{"formula": "Cu₂GaISe₂", "sg": "P4̄m2", "xc": "r²SCAN+rVV10", "G [GPa]": 25, "Young modulus [GPa]": 65}
{"formula": "BePRu", "sg": "P4/nmm", "xc": "r2SCAN", "G [GPa]": 48, "Young modulus [GPa]": 134}
{"formula": "Ba2RhIrN2", "sg": "P42/mnm", "xc": "r²SCAN+rVV10", "G [GPa]": 44, "Young modulus [GPa]": 117}
{"formula": "GdIr", "sg": "Cmcm", "xc": "r2SCAN", "G [GPa]": 35, "Young modulus [GPa]": 95}
{"formula": "As₄Ca₃Ga₂", "sg": "C2/c", "xc": "r2SCAN", "G [GPa]": 31, "Young modulus [GPa]": 79}
{"formula": "HfGa2", "sg": "I41/amd", "xc": "r2SCAN", "G [GPa]": 72, "Young modulus [GPa]": 179}
{"formula": "CeNi4B", "sg": "P6/mmm", "xc": "r2SCAN", "G [GPa]": 78, "Young modulus [GPa]": 203}
{"formula": "CsAuCd2P2", "sg": "C2/m", "xc": "r²SCAN+rVV10", "G [GPa]": 16, "Young modulus [GPa]": 41}